Task: estimate the PET-MAD-S 1.6 (machine-learned potential) result for GeSi3C3Sn (#25).
Answer: unit cell volume (8 atoms) 108.1 Å³ and volume per atom 13.51 Å³

Task: estimate the GGA-PBE result for Ca2AlTaO6 (#123).
Answer: cell volume (Z = 1) 119.1 Å³ and volume per atom 11.91 Å³

Q: What does r²SCAN give for Ti2Bi (#63)?
A: The cell volume is 235.6 Å³ and the number of formula units Z is 4.

Q: What does r²SCAN give for TaFeP (Pnma)?
A: The volume of the unit cell (12 atoms) is 149.2 Å³.

Task: estimate the PBE+D3(BJ) result for TiSSe (P2/m).
Answer: volume of the conventional unit cell 115.5 Å³ and number of formula units Z 2

Task: estimate the r²SCAN result for scheelite-type CaMoO4 (I41/a).
Answer: unit cell volume (24 atoms) 310.8 Å³

Q: What does GGA-PBEsol give for Pb3GeSi10 (#160)?
A: The volume of the conventional unit cell (hexagonal axes, 42 atoms) is 1001 Å³ and the volume per atom is 23.84 Å³.

Task: estimate the r²SCAN result for HfNbSi4 (Amm2).
Answer: unit cell volume 186.7 Å³ and number of formula units Z 2

Task: estimate the r²SCAN result for ordered Mg0.2Hg0.2Zn0.6Se (#160).
Answer: unit cell volume (hexagonal axes) 741.7 Å³, number of atoms in the cell 30 and volume per atom 24.72 Å³

Task: estimate the GGA-PBE result for Ta2V2GeSi7 (Imm2).
Answer: volume of the unit cell 340.5 Å³ and number of formula units Z 2

Q: What does r²SCAN give for A15 Nb3Pt?
A: The volume of the unit cell (Z = 2) is 138.2 Å³.

Task: estimate the r²SCAN result for Sb2O2S (#58).
Answer: unit cell volume 174.0 Å³ and number of formula units Z 2

Task: estimate the r2SCAN+rVV10 result for monoclinic ZnAs2.
Answer: unit cell volume 550.1 Å³ and number of atoms in the cell 24

Q: What does MACE-MPA-0 (machine-learned potential) give for Li6UO6 (#166)?
A: The unit cell volume (hexagonal axes) is 466.0 Å³ and the number of atoms in the cell is 39.

Task: estimate the LAK result for Ge3Si (#115).
Answer: volume of the unit cell 92.62 Å³, number of formula units Z 1 and volume per atom 23.16 Å³

Task: estimate the GGA-PBE result for V6CdGe (Pm-3).
Answer: volume of the unit cell (8 atoms) 114.9 Å³ and volume per atom 14.36 Å³